compound & space group & system & method & remark & result \\
\hline
MnNi$_3$Ga$_2$ & P-3m1, No. 164 & (0001) in-plane biaxial strain of +0.75% & HSEsol & doubtful & total energy per atom referenced to zero strain 1.314 meV per atom; ⟨σ$_∥$⟩ (tension positive) 2.554 GPa \\
Ta$_7$W & Pm-3, No. 200 & - & r2SCAN & - & magnetic moment 0.00 μ_B/atom \\
Hf$_3$Pd$_4$Bi$_2$Sb$_2$ & I-42m, No. 121 & temperature: 600 K & r2SCAN & - & κ$_L$ along a 3.0 W m⁻¹ K⁻¹; κ$_L$ along b 3.0 W m⁻¹ K⁻¹; lattice thermal conductivity along the c axis 2.8 W m⁻¹ K⁻¹ \\
Na$_2$Au & I4/mcm, No. 140 & - & r2SCAN & - & heat of formation -0.28 eV atom⁻¹ \\